| Compound | Symmetry | Functional | Magnetic moment [μ_B/atom] |
|---|---|---|---|
| CsTlI4 | P6222 | DFT-PBE | 0.00 |